With r2SCAN, we obtain for YFe2P2 (I4/mmm) a volume of the conventional unit cell (10 atoms) of 139.1 Å³ and a volume per atom of 13.91 Å³. With r2SCAN+rVV10, we obtain for TlBeAsS3 (Cmce) a volume of the conventional unit cell (48 atoms) of 1039 Å³. With r2SCAN+U, we obtain for Fe2AlO4 spinel a volume of the conventional unit cell of 570.6 Å³ and a number of atoms in the cell of 56. Calculations on SnTe (Cmcm) with r2SCAN+rVV10 yield a volume of the conventional unit cell (8 atoms) of 253.4 Å³.